1. orthorhombic BaSrF2Cl2 (Imma, #74), ε_[010] = -1%, uniaxial: DFT (PBE) longest Ba bond length in the first coordination shell 2.673 Å, mean strain normal to the load axis 0.326 %